Calculated properties

According to r²SCAN+rVV10 with the gap of HSE06, with independent particles, OsV$_2$N$_6$H$_6$ (P6$_3$/mcm) has a max. principal RI (λ = 1550 nm) of 3.41.